First-principles data

Q: What does DFT-r2SCAN give for elpasolite-type (NH4)2NaInF6?
A: The energy above hull is 7 meV/atom, the cohesive energy is 3.65 eV/atom and the density is 3.04 g/cm³.

Task: estimate the r2SCAN+rVV10 result for CsK2GaSb2 (Ibam).
Answer: energy above hull 43 meV/atom, cohesive energy 2.40 eV/atom, density 3.66 g/cm³ and formation energy with spin-orbit coupling -0.524 eV/atom

Task: estimate the r2SCAN+rVV10 result for Cs3CeAc2Te6 (C2/m).
Answer: energy above hull 3 meV/atom, cohesive energy 4.19 eV/atom, density 5.48 g/cm³ and formation energy with spin-orbit coupling -1.737 eV/atom

Task: estimate the DFT-r2SCAN result for Ba3SrCl4F4 (P4mm).
Answer: energy above hull 9 meV/atom, cohesive energy 5.00 eV/atom and density 4.41 g/cm³

Q: What does r2SCAN+rVV10 give for Pb2SCl2 (P-3m1)?
A: The energy above hull is 65 meV/atom, the cohesive energy is 3.46 eV/atom, the density is 6.02 g/cm³ and the formation energy with spin-orbit coupling is -0.969 eV/atom.

Task: estimate the r2SCAN+rVV10 result for MgZnTe2 (Cm).
Answer: energy above hull 23 meV/atom, cohesive energy 2.89 eV/atom, density 4.66 g/cm³ and formation energy with spin-orbit coupling -0.749 eV/atom

Q: What does DFT-r2SCAN give for BaPtP2O7 (Pnma)?
A: The energy above hull is 0.0 meV/atom, the cohesive energy is 5.46 eV/atom, the density is 5.18 g/cm³ and the formation energy with spin-orbit coupling is -2.332 eV/atom.

Q: What does r2SCAN+rVV10 give for C8H14O2N2 (P-1)?
A: The energy above hull is 93 meV/atom, the cohesive energy is 4.54 eV/atom and the density is 1.37 g/cm³.

Task: estimate the r2SCAN+rVV10 result for KPuSnTe3 (P21/m).
Answer: energy above hull 39 meV/atom, cohesive energy 3.63 eV/atom, density 5.79 g/cm³ and formation energy with spin-orbit coupling -1.005 eV/atom

Q: What does r2SCAN+U+rVV10 give for KCuMnCl6 (C2)?
A: The energy above hull is 45 meV/atom and the density is 2.65 g/cm³.

Task: estimate the DFT-r2SCAN result for AgAlSe2 (R-3m).
Answer: energy above hull 104 meV/atom, cohesive energy 3.52 eV/atom and density 5.24 g/cm³
Experiment gives AgAlSe2 (chalcopyrite, I-42d) a density of 5.07 g/cm³ (X-ray).

Q: What does r2SCAN+rVV10 give for C12H8N4S (C2/c)?
A: The energy above hull is 266 meV/atom, the cohesive energy is 5.25 eV/atom and the density is 1.61 g/cm³.